{"formula": "MgSnGe2O6(001) surface", "sg": "C2/c", "case": "10.7 Å film", "xc": "HSE06 hybrid DFT", "calculated band gap [eV]": 3.87}
{"formula": "NaSrCd2GeBi", "sg": "P3m1", "xc": "r²SCAN+rVV10", "bulk modulus [GPa]": 42}